DFT results

[PET-OMat, anharmonic (SCPH), static frequency at 300 K (on a structure that the potential relaxed and DFT didn't)] ThCs2I6 [No. 225], temperature: 300: static frequency of the lowest Γ-point optical phonon at room temperature from SCPH with a machine-learned potential = -7 cm-1
[PET-OMAD, anharmonic (SCPH), static frequency at 300 K (on a structure that the potential relaxed and DFT didn't)] AgNaBr2 [No. 166], temperature: 300: static frequency of the lowest Γ-point optical phonon at room temperature from SCPH with a machine-learned potential = 55 cm-1